DFT results

At the r2SCAN+rVV10 level, CdThBr₆ in R3̄ shows a splitting of the top two valence bands of 0.00 eV.
According to r2SCAN, KLiBaH₄ in Cmcm has a splitting of the top two valence bands of 0.63 eV.
At the r2SCAN+rVV10 level, C₅H₆N₂O₂S in P1̄ shows a splitting of the top two valence bands of 0.01 eV.
At the r2SCAN level, CaMgIn₄S₈ in R3m shows a splitting of the top two valence bands of 0.05 eV.
At the r2SCAN level, Ag₆ClF₇ in R3 shows a splitting of the top two valence bands of 0.00 eV.
At the r2SCAN level, CaSn(SO4)2 in P-3m1 shows a splitting of the top two valence bands of 0.80 eV.
According to r2SCAN, PbGe4O9 in C2 has a splitting of the top two valence bands of 0.12 eV.
According to r2SCAN+rVV10, C₉H₁₀NO₁₂Tb in P1̄ has a splitting of the top two valence bands of 0.00 eV.
According to r2SCAN+rVV10, C10H15N3OS in P-1 has a splitting of the top two valence bands of 0.10 eV.
According to r2SCAN, Zn₂GaO₂N in Cmc2₁ has a splitting of the top two valence bands of 0.00 eV.
According to r2SCAN+rVV10, C₁₂H₉ClFNO₃ in P1̄ has a splitting of the top two valence bands of 0.16 eV.
At the r2SCAN level, LiScZrS₄ in Imma shows a splitting of the top two valence bands of 0.00 eV.